* triclinic C$_{10}$H$_{12}$O$_{4}$N$_{2}$ (#2): r2SCAN+rVV10 dE_g/dP -138 meV/GPa, computed bandgap volume deformation potential α$_{V}$ 2.18 eV, computed direct band gap deformation potential ∂E$_{g}$,dir/∂ln V 2.26 eV, B 15.8 GPa